Task: estimate the r2SCAN+rVV10 with HSE06 band edges result for P63/mmc Ti(0001) on P63/mmc GaSe(0001) (remark: this method failed a lab check: a barrier's change between two metals on one substrate).
Answer: Schottky barrier to the conduction band 1.71 eV and Schottky barrier to the valence band 0.0819 eV

Task: estimate the DFT (r2SCAN) result for LaYbO₃ perovskite (at T = 300 K).
Answer: lattice thermal conductivity along the a axis 3.0 W/m-K, lattice thermal conductivity along the b axis 2.9 W/m-K and lattice thermal conductivity along the c axis 2.9 W/m-K

Q: What does DFT (r2SCAN) give for ZrTi₂N₃ in Immm, no. 71?
A: The bulk modulus K is 274 GPa.

Task: estimate the r2SCAN + SOC result for RbTlCa₂F₆ in Fm-3m, no. 225.
Answer: spin-splitting energy ΔE (VB) 0.00 meV, valence-band spin-splitting strength αv 0.00 eV Å, energy separation of the spin-split conduction bands 0.00 meV and spin-splitting parameter α of the conduction band 0.00 eV Å

Task: estimate the r2SCAN+rVV10 result for P63mc CdSe(0001)A on R-3m Bi2Te2S(0001), fit 2.
Answer: ideal work of separation 0.347 J/m^2, shortest film–substrate distance 3.22 Å and interface dipole (ID) 0.473 eV

Q: What does DFT (r2SCAN) give for Pb2WO5 in C2/m?
A: The phonon cut-off frequency ν_max is 947 cm-1, the first moment of the normalized phonon density of states is 294 cm-1, the ΘD from the first moment of the phonon DOS is 565 K, the maximum phonon gap width Δω_max is 307 cm-1, the vibrational zero-point energy is 54.8 meV per atom and the specific isochoric heat capacity cv at T = 298 K is 0.238 kJ/(kg K).

Task: estimate the MACE-MPA-0 (machine-learned potential) result for Lu₂NO in R-3m, no. 166 (remark: without LO-TO splitting).
Answer: highest phonon wavenumber at q = 0 (without LO–TO splitting) 434 cm-1

Q: What does r2SCAN with HSE06 band edges give for cubic perovskite BaSnO₃?
A: The p-type pinning energy E_pin(p) − E_VBM is 0.80 eV and the n-type pinning energy below the conduction band minimum is -1.70 eV.

Q: What does r2SCAN with HSE06 band edges give for C_As in RhAs₂ in P2₁/c, no. 14 (Wyckoff site 4e at 0.16, 0.13, 0.82, growth conditions giving the lowest defect formation energy)?
A: The formation energy (EF = Eg/2) is 3.30 eV.

Task: estimate the DFT (r2SCAN) result for Sm₃TaO₇ in C222₁, no. 20.
Answer: powder SHG coefficient 0.14 pm/V, maximum SHG coefficient d for parallel pump and harmonic polarizations 0.19 pm/V and Miller's ratio 0.004 pm/V

Task: estimate the DFT (r2SCAN) result for ZnTi(SO4)3 in R3c.
Answer: C11 96.6 GPa, C12 29.6 GPa, C13 76.9 GPa, C33 145 GPa, C44 54.8 GPa and C14 -13.0 GPa

Q: What does DFT (r2SCAN) give for PrTaO4 in P21/c?
A: The average Bader charge of Pr is 2.28 e, the average Bader charge of Ta is 3.03 e and the average Bader charge of O is -1.33 e.

Task: estimate the r2SCAN+U result for KMgUCl₆ in P-31c, no. 163.
Answer: E_f -2.2 eV/atom

Task: estimate the DFT (PBEsol) result for the (010) face of Cd₃SeTe₂ in Cc, no. 9 (20.2 Å slab).
Answer: surface electron affinity 4.4 eV

Q: What does DFT (r2SCAN) give for Na₂HgSnSe₄ in I-4, no. 82?
A: The a-axis lattice constant is 6.729 Å and the c lattice constant is 10.90 Å.

Task: estimate the DFT (r2SCAN) result for La₂ZnHfO₆ in R-3, no. 148.
Answer: lanthanum 5d occupation number per atom 1.2, normalized first moment of the occupied La 5d projected density of states about the VBM -2.69 eV, lanthanum 4f occupation number per atom 0.2, normalized first moment of the occupied La 4f projected density of states about the VBM -1.82 eV, zinc 3d occupation number per atom 9.9 and normalized first moment of the occupied Zn 3d projected density of states about the VBM -4.09 eV

Q: What does r2SCAN with HSE06 band edges give for Ca_Ni in Ca₄NiO₆ in R-3c, no. 167 (remark: further charges may be stable)?
A: The number of singly occupied orbitals in the 0 charge state is 0.00, the number of singly occupied orbitals in the -1 charge state is 1 and the number of singly occupied orbitals in the -2 charge state is 0.00.

Q: What does r2SCAN+U give for AgZnNiF₆ in C2/c, no. 15?
A: The dω_max/dP is 6.9 cm-1/GPa, the Grüneisen constant of the highest-frequency vibration is 1.07, the minimum mode Grüneisen parameter for frequencies at or above 50 cm-1 is -1.0 and the B0 is 74 GPa.

Q: What does DFT (r2SCAN) give for Sc₄Ag₂ZnGa in R-3m, no. 166?
A: The bulk modulus K is 87 GPa.

Task: estimate the r2SCAN+rVV10 result for the (001) surface of La6SiSe2S3 in C2/m (ending in half a plane of S over La and Se).
Answer: outward shift δz of outer S atoms with respect to mid-slab -0.11 Å

Task: estimate the HSEsol result for the (010) face of K₂AuAgO₄ in Amm2, no. 38 (10.7 Å slab).
Answer: surface electron affinity 3.3 eV

Task: estimate the r2SCAN shifted to the HSE06 gap result for Na₂BiCuF₈ in P-1, no. 2.
Answer: refractive index n at 31° from [010] (λ = 589 nm) 1.49, n (λ = 589 nm, E at 37° to a) 1.56 and principal index of refraction at λ = 589 nm with vibration direction 45° from c 1.71

Task: estimate the r2SCAN + SOC result for Bi2Te3 in Fmm2 (remark: The undoped crystal's own electrons and holes change the coefficient by 10 μV/K or more up to 10¹⁹ per cm³ at 300 K, up to 10²⁰ at 600 K and up to 10²⁰ at 900 K, and the second set's often at heavier doping and lower temperature too. Those values, of which some even have their sign reversed, hang on the gap, and on giving electrons and holes the same relaxation time. r2SCAN usually makes a gap too narrow. HSE06 gives these bands a gap of 0.17 eV).
Answer: thermopower S (undoped, a direction, 300 K) -131 μV K⁻¹, thermopower S (undoped, a direction, 600 K) -87 μV K⁻¹, thermopower S (undoped, a direction, 900 K) -70 μV K⁻¹, Seebeck tensor component Sbb at room temperature without doping 439 μV K⁻¹, Seebeck tensor component Sbb at 600 K without doping 334 μV K⁻¹ and Seebeck tensor component Sbb at 900 K without doping 242 μV K⁻¹

Task: estimate the r2SCAN+rVV10 result for Ag₂HgSnTe₃S in Cm, no. 8.
Answer: average Bader charge of Ag 0.22 e, average Bader charge of Hg 0.26 e, average Bader charge of Sn 0.99 e, average Bader charge of Te -0.30 e and average Bader charge of S -0.77 e